[the Bethe-Salpeter equation (on r2SCAN's bands)] CaMg2N2 (P-3m1), gap: HSE06: S1 exciton binding energy (BSE) = 0.125 eV, energy of the first bright exciton relative to the lowest singlet exciton = 0.000 meV, energy of the first non-dark singlet exciton relative to the lowest singlet = 0.000 meV, total oscillator strength per unit volume of the lowest-energy bright exciton = 0.29 per nm³, lowest bright exciton oscillator strength for optimally polarised light = 0.9 per nm³